First-principles data

| Formula | Functional | E_f [eV per atom] |
|---|---|---|
| damiaoite (PtIn2) | PBE+SOC | -0.4 |